{"compound": "(001) GeNbSc surface", "space_group": "I4/mmm", "system": "22.2 Å film", "method": "r2SCAN meta-GGA", "surface formation energy [J/m²]": 1.0}
{"compound": "(110) AlAuTa₂ surface", "space_group": "P4mm", "system": "10.1 Å film", "method": "DFT (PBEsol)", "surface formation energy [J/m²]": 2.1}
{"compound": "Rb2Cd2Si2O7", "space_group": "C2/c", "system": "(100) surface", "method": "r2SCAN+rVV10", "surface formation energy [J/m²]": 0.6}
{"compound": "Rb3Ta(O2)4", "space_group": "I-42m", "system": "(110) surface", "method": "r2SCAN meta-GGA", "remark": "may be polar", "surface formation energy [J/m²]": 0.5}
{"compound": "(110) distrontium silicide surface", "space_group": "Pnma", "system": "8.6 Å film", "method": "PBEsol+D3(BJ)", "remark": "doubtful: it includes the strain energy of another functional's geometry", "surface formation energy [J/m²]": 1.0}
{"compound": "(112̄0) Cr₆MgP₄ surface", "space_group": "P6̄m2", "system": "top layer P, then 2 Cr", "method": "r2SCAN meta-GGA", "surface formation energy [J/m²]": 1.5}
{"compound": "(100) MgO₆Sr₂Te surface", "space_group": "C2/m", "method": "r2SCAN meta-GGA", "surface formation energy [J/m²]": 1.4}
{"compound": "(001) Ir₂Li₂NiZn surface", "space_group": "Amm2", "system": "no spin", "method": "r2SCAN meta-GGA", "surface formation energy [J/m²]": 1.4}
{"compound": "(112̄0) NiSn surface", "space_group": "P6₃/mmc", "system": "no spin", "method": "r2SCAN meta-GGA", "surface formation energy [J/m²]": 1.4}
{"compound": "(201̄) AlGa₃O₆ surface", "space_group": "Cm", "method": "r2SCAN meta-GGA", "surface formation energy [J/m²]": 1.2}
{"compound": "L10 CoPt", "space_group": "P4/mmm", "system": "(101) surface, ending in CoPt over CoPt", "method": "r2SCAN meta-GGA", "surface formation energy [J/m²]": 1.8}
{"compound": "(101) AgAl₅Se₈ surface", "space_group": "P4̄2m", "system": "top layer Se, then Se and 2 Al", "method": "r2SCAN+rVV10", "surface formation energy [J/m²]": 0.7}
{"compound": "(101̄0) CdLaPd surface", "space_group": "P6̄2m", "system": "6.6 Å film", "method": "DFT (PBEsol)", "surface formation energy [J/m²]": 1.2}
{"compound": "La2AcS4", "space_group": "Cmcm", "system": "(012) surface", "method": "DFT (PBEsol)", "surface formation energy [J/m²]": 0.7}
{"compound": "(102) Be₂CoNi surface", "space_group": "Pmc2₁", "method": "r2SCAN meta-GGA", "surface formation energy [J/m²]": 2.3}
{"compound": "(110) InIrO₄ surface", "space_group": "I4₁md", "system": "9.3 Å film", "method": "TM", "remark": "doubtful: it includes the strain energy of another functional's geometry", "surface formation energy [J/m²]": 1.4}
{"compound": "(312) ditantalum silicide surface", "space_group": "I4/mcm", "method": "r2SCAN meta-GGA", "surface formation energy [J/m²]": 2.8}
{"compound": "(100) AuNiPdTi surface", "space_group": "I4̄m2", "system": "11.5 Å film", "method": "r2SCAN meta-GGA", "surface formation energy [J/m²]": 2.1}
{"compound": "(100) Cu₃HfTe₄ surface", "space_group": "P4̄3m", "method": "r2SCAN+rVV10", "surface formation energy [J/m²]": 0.5}
{"compound": "(111) GaMnN₂ surface", "space_group": "I4̄2d", "method": "r2SCAN meta-GGA", "surface formation energy [J/m²]": 1.5}
{"compound": "(011̄5) bismuth antimonide surface", "space_group": "R3m", "method": "r2SCAN+rVV10", "surface formation energy [J/m²]": 0.5}
{"compound": "(111) GeIn₁₈S₃₅Sb₆ surface", "space_group": "Pm", "method": "r2SCAN meta-GGA", "remark": "perhaps lowered by a distortion", "surface formation energy [J/m²]": 0.3}
{"compound": "(100) RhY₃ surface", "space_group": "Pnma", "system": "top layer 2 Y, then Rh", "method": "r2SCAN meta-GGA", "surface formation energy [J/m²]": 1.2}
{"compound": "(110) AlCo₃Mn₂ surface", "space_group": "Cmmm", "method": "r2SCAN meta-GGA", "surface formation energy [J/m²]": 2.5}
{"compound": "CsMnP", "space_group": "P4/nmm", "system": "(001) surface", "method": "r2SCAN+rVV10", "surface formation energy [J/m²]": 0.1}
{"compound": "(001) SSb surface", "space_group": "P2₁/c", "method": "r2SCAN+rVV10", "surface formation energy [J/m²]": 0.2}
{"compound": "(101̄) Al₁₄Ca₁₃ surface", "space_group": "C2/m", "system": "top layer 2 Ca, then Ca", "method": "r2SCAN meta-GGA", "surface formation energy [J/m²]": 0.8}
{"compound": "Fe4Pt3Pd2", "space_group": "C2/m", "system": "(001) surface, 7.7 Å film", "method": "r2SCAN meta-GGA", "surface formation energy [J/m²]": 2.0}
{"compound": "Ag8In", "space_group": "I4/mmm", "system": "(100) surface, 17.3 Å film", "method": "mBEEF", "remark": "doubtful: it includes the strain energy of another functional's geometry", "surface formation energy [J/m²]": 0.8}
{"compound": "(001) Br₂Cl₂CuRb₂ surface", "space_group": "Cmce", "system": "7.1 Å film", "method": "r2SCAN meta-GGA", "surface formation energy [J/m²]": 0.2}
{"compound": "Ti6InGa", "space_group": "Pm-3", "system": "(321) surface", "method": "DFT (PBEsol)", "surface formation energy [J/m²]": 2.1}
{"compound": "RbCdBr3", "space_group": "Pnma", "system": "(011) surface, ending in Br over Cd", "method": "r2SCAN+rVV10", "surface formation energy [J/m²]": 0.3}